DFT results

formula; symmetry; theory; result
monoclinic Ag2Al2SeS3; C2, monoclinic; DFT (LDA); "conventional cell volume 334.3 Å³; number of atoms in the cell 16; volume per atom 20.90 Å³"
monoclinic La3Al2In4; C2/m, monoclinic; DFT-PBEsol; unit-cell volume (18 atoms) 465.2 Å³